Calculated properties

Task: estimate the r2SCAN with HSE06 band edges result for the point defect Si_Al in sillimanite (Al2SiO5) [Pnma] (Wyckoff position 4c at (0.15, 0.25, 0.36), growth conditions giving the defect its lowest formation energy).
Answer: formation energy with Fermi level at valence band top (charge +1) -3.54 eV and formation energy with Fermi level at valence band top (charge -1) 9.17 eV

Task: estimate the r2SCAN+rVV10 with HSE06 band edges result for the point defect Cl_O in C14H11LiO4 [P-1] (2i site, fractional coordinates 0.34, 0.28, 0.1, in equilibrium with the competing phases the host would decompose into).
Answer: formation energy with Fermi level at valence band top (charge 0) 2.68 eV and formation energy with Fermi level at valence band top (charge -1) 7.01 eV

Q: What does r2SCAN with HSE06 band edges give for the point defect V_Sr in SrMg2N2 [P-3m1] (at the defect's most favorable μ limit) (remark: further charges may be stable)?
A: The formation energy with Fermi level at valence band top (charge -1) is 4.98 eV and the formation energy with Fermi level at valence band top (charge -2) is 5.59 eV.

Q: What does r2SCAN+rVV10 with HSE06 band edges give for the point defect Cd_Hg in ordered Hg0.5Cd0.5Te [P3m1] (at the defect's most favorable μ limit)?
A: The formation energy with Fermi level at valence band top (charge +2) is 0.99 eV and the formation energy with Fermi level at valence band top (charge 0) is 0.00 eV.

Q: What does r2SCAN with HSE06 band edges give for Sb on Ge's site in BeGeAs2 [I-42d] (in the growth that favours it most)?
A: The formation energy with Fermi level at valence band top (charge +1) is 0.29 eV and the formation energy with Fermi level at valence band top (charge 0) is 1.38 eV.

Q: What does r2SCAN+rVV10 with HSE06 band edges give for the point defect V_Ga in beta-gallium(II) sulfide (at the defect's most favorable μ limit) (remark: further charges may be stable)?
A: The formation energy with Fermi level at valence band top (charge +1) is 3.28 eV, the formation energy with Fermi level at valence band top (charge 0) is 2.86 eV, the formation energy with Fermi level at valence band top (charge -1) is 3.19 eV, the formation energy with Fermi level at valence band top (charge -2) is 5.67 eV and the formation energy with Fermi level at valence band top (charge -3) is 7.79 eV.

Q: What does r2SCAN+rVV10 with HSE06 band edges give for F on O's site in C10H8Dy2N4O14S [C2/c] (site 8f at 0.24 0.4 0.68, in equilibrium with the phases into which the crystal would decompose) (remark: further charges may be stable)?
A: The formation energy with Fermi level at valence band top (charge +1) is -1.25 eV.

Task: estimate the r2SCAN with HSE06 band edges result for Be on Mg's site in MgBeS2 [I-42d] (in the growth that favours it most).
Answer: formation energy with Fermi level at valence band top (charge +2) 0.06 eV, formation energy with Fermi level at valence band top (charge +1) 0.07 eV, formation energy with Fermi level at valence band top (charge 0) 0.30 eV and formation energy with Fermi level at valence band top (charge -2) 9.30 eV

Q: What does r2SCAN+rVV10 with HSE06 band edges give for the point defect Cr_Ga in Ga5As3Se3 [Pmm2] (2g site at (0, 0.34, 0.01), under growth conditions most favorable to the defect)?
A: The formation energy with Fermi level at valence band top (charge +1) is 1.20 eV, the formation energy with Fermi level at valence band top (charge 0) is 1.28 eV, the formation energy with Fermi level at valence band top (charge -1) is 2.21 eV and the formation energy with Fermi level at valence band top (charge -2) is 3.95 eV.

Task: estimate the r2SCAN with HSE06 band edges result for the point defect V_Al in Sr6Sc2Al4O15 [C2] (Wyckoff position 4c at (0.19, 0.04, 0.76), growth conditions giving the defect its lowest formation energy) (remark: further charges may be stable).
Answer: formation energy with Fermi level at valence band top (charge +3) 0.26 eV, formation energy with Fermi level at valence band top (charge +2) 1.30 eV, formation energy with Fermi level at valence band top (charge +1) 2.47 eV, formation energy with Fermi level at valence band top (charge 0) 4.18 eV, formation energy with Fermi level at valence band top (charge -1) 6.10 eV and formation energy with Fermi level at valence band top (charge -2) 7.92 eV

Task: estimate the r2SCAN with HSE06 band edges result for F vacancy in CaBiO(CO3)F [Pcca] (in the growth that favours it most) (remark: The perfect crystal gains by a distortion that a defect or a carrier set off in another calculation, so it is probably unstable at 0 K, and these numbers are for the undistorted form).
Answer: formation energy with Fermi level at valence band top (charge +1) -2.43 eV and formation energy with Fermi level at valence band top (charge 0) 1.61 eV

Q: What does r2SCAN+rVV10 with HSE06 band edges give for the point defect V_Te in ordered Mg0.5Cd0.5Te [Pmc2_1] (2a site (0, 0.16, 0.63), most favorable growth conditions for the defect) (remark: further charges may be stable)?
A: The formation energy with Fermi level at valence band top (charge +2) is 0.02 eV, the formation energy with Fermi level at valence band top (charge +1) is 1.42 eV, the formation energy with Fermi level at valence band top (charge 0) is 2.14 eV, the formation energy with Fermi level at valence band top (charge -1) is 4.31 eV, the formation energy with Fermi level at valence band top (charge -2) is 6.40 eV and the formation energy with Fermi level at valence band top (charge -3) is 9.71 eV.

Q: What does r2SCAN with HSE06 band edges give for the point defect V_Zn in Y2ZnS4 [Pnma] (at the defect's most favorable μ limit)?
A: The formation energy with Fermi level at valence band top (charge -2) is 4.12 eV.

Q: What does r2SCAN+rVV10 with HSE06 band edges give for Li on Sr's site in Sr2SnS4 [Ama2] (site 4b at 0.25 0.19 0.46, in the growth that favours it most) (remark: further charges may be stable)?
A: The formation energy with Fermi level at valence band top (charge +1) is 0.52 eV and the formation energy with Fermi level at valence band top (charge -1) is 2.13 eV.

Q: What does r2SCAN with HSE06 band edges give for the point defect Y_i in YAM (YAM) (at the defect's most favorable μ limit)?
A: The formation energy with Fermi level at valence band top (charge +3) is -9.73 eV, the formation energy with Fermi level at valence band top (charge +2) is -5.00 eV, the formation energy with Fermi level at valence band top (charge 0) is 5.18 eV, the formation energy with Fermi level at valence band top (charge -1) is 10.60 eV and the formation energy with Fermi level at valence band top (charge -2) is 16.30 eV.

Task: estimate the r2SCAN+rVV10 with HSE06 band edges result for the point defect Sn_In in BiInS3 [P2_1/m] (at the defect's most favorable μ limit) (remark: further charges may be stable).
Answer: formation energy with Fermi level at valence band top (charge +1) -1.05 eV and formation energy with Fermi level at valence band top (charge -1) 1.87 eV

Q: What does r2SCAN with HSE06 band edges give for the point defect K_Ba in Ba3(BO3)P [P6_3/mmc] (4f site at (1/3, 2/3, 0.6), at the chemical potential limit minimizing the defect formation energy) (remark: further charges may be stable)?
A: The formation energy with Fermi level at valence band top (charge 0) is 0.78 eV and the formation energy with Fermi level at valence band top (charge -1) is 1.01 eV.

Task: estimate the r2SCAN with HSE06 band edges result for the point defect N_O in Na2Ba2UO2S4 [P-1] (at the defect's most favorable μ limit) (remark: further charges may be stable).
Answer: formation energy with Fermi level at valence band top (charge 0) 2.56 eV and formation energy with Fermi level at valence band top (charge -1) 3.43 eV

Task: estimate the r2SCAN with HSE06 band edges result for interstitial H in Co3InSnS2 [R-3m] (in the growth that favours it most).
Answer: formation energy with Fermi level at valence band top (charge +1) 0.70 eV, formation energy with Fermi level at valence band top (charge 0) 1.11 eV and formation energy with Fermi level at valence band top (charge -1) 2.23 eV

Q: What does r2SCAN+rVV10 with HSE06 band edges give for the point defect V_Ag in AgCuAl2Te4 [I-4] (at the defect's most favorable μ limit)?
A: The formation energy with Fermi level at valence band top (charge 0) is 0.62 eV and the formation energy with Fermi level at valence band top (charge -1) is 0.70 eV.

Task: estimate the r2SCAN+rVV10 with HSE06 band edges result for Cr on Ge's site in delta-GeS2 [I41/acd] (in the growth that favours it most) (remark: further charges may be stable).
Answer: formation energy with Fermi level at valence band top (charge +1) 0.84 eV, formation energy with Fermi level at valence band top (charge 0) 1.42 eV, formation energy with Fermi level at valence band top (charge -1) 3.46 eV and formation energy with Fermi level at valence band top (charge -2) 6.78 eV

Q: What does r2SCAN+rVV10 with HSE06 band edges give for the point defect Eu_Sn in Cs2Sn(NH2)6 [P-3] (in equilibrium with the host's decomposition products) (remark: further charges may be stable)?
A: The formation energy with Fermi level at valence band top (charge 0) is 1.53 eV, the formation energy with Fermi level at valence band top (charge -1) is 3.15 eV and the formation energy with Fermi level at valence band top (charge -2) is 7.33 eV.

Q: What does r2SCAN with HSE06 band edges give for B on Si's site in FeSi-type RuSi [P213] (in the growth that favours it most)?
A: The formation energy with Fermi level at valence band top (charge 0) is 1.52 eV and the formation energy with Fermi level at valence band top (charge -1) is 1.53 eV.

Q: What does r2SCAN with HSE06 band edges give for the point defect Sn_Sb in antimony sulfate (Sb2(SO4)3) [P2_1/c] (crystallographic site 4e at (0.12, 0.2, 0.44), synthesis conditions most favoring the defect)?
A: The formation energy with Fermi level at valence band top (charge +1) is -0.95 eV, the formation energy with Fermi level at valence band top (charge 0) is 1.18 eV and the formation energy with Fermi level at valence band top (charge -1) is 2.97 eV.